{"formula": "In4Pd5Ba2", "sg": "No. 69", "xc": "DFT-r2SCAN", "elastic modulus c44 [GPa]": 19.9, "elastic modulus c55 [GPa]": 40.7, "elastic modulus c66 [GPa]": 19.3}
{"formula": "SrBa3O4", "sg": "No. 65", "case": "electrons in the conduction band", "xc": "r2SCAN+SOC", "S (900 K, doping 1e+18 cm⁻³) [μV/K]": -655, "S (900 K, doping 1e+19 cm⁻³) [μV/K]": -457, "S (900 K, doping 1e+20 cm⁻³) [μV/K]": -265, "S (900 K, doping 1e+21 cm⁻³) [μV/K]": -103}